Calculated properties

crystal; symmetry; method; colour parameter L*; a*; CIE 1976 b* coordinate; colour coordinate C* (CIELAB)
Au12Ag5Ba2; #166; r²SCAN; 87; -3; 24; 24
InCa4Si3; #25; r²SCAN; 70; -2; -5; 5
Al2Ga8In; #12; r²SCAN; 92; -1; -1; 1
AlYGe2; #139; r²SCAN; 78; -1; 0.00; 1